First-principles data

When migration of the arsenic interstitial in 4H-silicon carbide (q=+3) is calculated with DFT-r2SCAN (remark: this method missed its lab check), the diffusion barrier in the (0 0 1) plane is 2.30 eV.

We ran RPA+ on HSE06's orbitals on Ru migration by the interstitial mechanism in HfO2 (polar orthorhombic, charge +1, unpaired electrons: 1) (remark: this method missed its lab check) and found that its activation energy for migration along [0 0 1] is 2.57 eV.

We ran RPA+ on r²SCAN's orbitals on Cr migration by the interstitial mechanism in BN (zinc-blende, charge +2, unpaired electrons: 2) (remark: this method missed its lab check) and found that its energy barrier for migration in three dimensions is 2.23 eV.

We ran DFT-r2SCAN on migration of the nitrogen interstitial in orthorhombic yttrium fluoride (q=-3) (remark: r2SCAN's barrier changed by +0.31 eV from the smaller supercell to the larger, so it may not be converged in the cell's size) and found that its migration barrier E_m in the [0 0 1] direction is 1.58 eV, its upper-bound estimate of the (1 0 0) in-plane migration energy barrier is 1.77 eV and its upper bound for the barrier height of long-range 3-D migration is 2.09 eV.

We ran CCSD(T) embedded in RPA+ on fluorine vacancy migration in fluorite-type strontium fluoride (q=+1) and found that its E_mig for a single NN jump of 2.90 Å is 0.36 eV.

When migration of the cobalt interstitial in zinc-blende aluminum arsenide (q=+1, unpaired electrons: 2) is calculated with RPA+ on HSE06's orbitals, the energy barrier for migration in three dimensions is 0.79 eV.

We ran DFT-HSE06 on migration of the tin interstitial in bulk 2H-molybdenum disulfide (q=+2) (remark: r2SCAN's barrier changed by -0.30 eV from the smaller supercell to the larger, so it may not be converged in the cell's size) and found that its migration energy in the (0 0 1) plane is 1.32 eV.

When migration of the nickel interstitial in ordered zinc-blende InGaAs₂ (q=0) is calculated with DFT-HSE06, the 3D migration energy barrier E_m is 0.52 eV.

When migration of the Ge_Al–V_Al pair in corundum alumina (q=-2) is calculated with RPA+ on HSE06's orbitals (remark: this method missed its lab check), the diffusion barrier in the (0 0 1) plane is 2.42 eV.

We ran r²SCAN on a learned potential's paths on beryllium vacancy migration in beryllium telluride (BeTe) (F4̄3m) (ion charge: 2, path: the easiest) and found that its E_m is 1.67 eV.

When As migration by the interstitial mechanism in GeO2 (P3121) (α-quartz, charge -1) is calculated with DFT-r2SCAN, the migration energy along at least the [0 0 1] direction is 1.55 eV and the upper bound for the barrier height of long-range 3-D migration is 1.80 eV.

When migration of the silicon interstitial in zinc-blende gallium arsenide (q=+2) is calculated with RPA+ on HSE06's orbitals, the energy barrier for migration in three dimensions is 1.00 eV.